{"compound": "HoPtSi", "space_group": "Pnma", "method": "r2SCAN", "mean Bader basin volume (Ho) [Å³]": 15.0, "mean Bader basin volume (Pt) [Å³]": 24.4, "mean Bader basin volume (Si) [Å³]": 15.5}
{"compound": "Sc4TiTa3N8", "space_group": "R-3m", "method": "r2SCAN", "energy of formation [eV per atom]": -1.81}
{"compound": "SrCuCrSe3", "space_group": "P21/m", "method": "r2SCAN", "energy above hull [meV/atom]": 40, "cohesive energy [eV/atom]": 3.96, "density [g/cm³]": 5.57}
{"compound": "GePtO4", "space_group": "I41md", "method": "rSCAN", "remark": "doubtful: it includes the strain energy of another functional's geometry", "energy of formation [eV per atom]": -1.25}
{"compound": "SrCoSi", "space_group": "P4/nmm", "method": "r2SCAN, from the Fermi surface", "mean plasma frequency [eV]": 3.29}
{"compound": "V2MoPd", "system": "(110) film, about 11 Å thick, with Ni for the outermost Pd", "method": "HSE06", "density of states within about 0.2 eV of the Fermi level [states/eV per atom]": 0.648}
{"compound": "Y10Ta4O25", "space_group": "Pm", "method": "r2SCAN", "mean Bader basin volume (Y) [Å³]": 12.5, "mean Bader basin volume (Ta) [Å³]": 9.1, "mean Bader basin volume (O) [Å³]": 13.9}
{"compound": "LaSc4", "space_group": "I4/mmm", "method": "PBEsol", "bulk modulus [GPa]": 48}
{"compound": "LiMgPO4", "space_group": "Cmcm", "method": "r2SCAN", "net moment [μB per atom]": 0.00}
{"compound": "ScZrAl4", "space_group": "F-43m", "method": "r2SCAN", "states at the Fermi level [per eV per atom]": 0.33}
{"compound": "AgCuZnSiSe4", "space_group": "I-4", "system": "(100) plane strained biaxially by +0.5%", "method": "r2SCAN", "lowest optical phonon at the zone centre (negative if imaginary) [cm⁻¹]": 47.61}
{"compound": "MnRh5Pt2", "space_group": "I4/mmm", "method": "r2SCAN", "field gradient Vzz (Mn) [×10²¹ V/m²]": 0.77, "field gradient's asymmetry (Mn)": 0.84, "quadrupole coupling size (Mn) [MHz]": 6.11, "highest NQR line (Mn) [MHz]": 1.66}